DFT results

tetragonal BiCu₂F₈ [I422, No. 97] was studied in HSE06, where its calculated Eg (one spin channel) equals 4.31 eV.